Simulation summary

Ag2CuAl2 (space group C2/m, monoclinic) | DFT-PBEsol | unit cell volume (10 atoms) 149.0 Å³ | volume per atom 14.90 Å³
PtAlTe (space group P21/c) | r2SCAN+rVV10 | unit cell volume (12 atoms) 249.6 Å³